1. TaHf2Cl [R-3m]: r²SCAN+rVV10 volume of the conventional unit cell (hexagonal axes, Z = 6) 496.6 Å³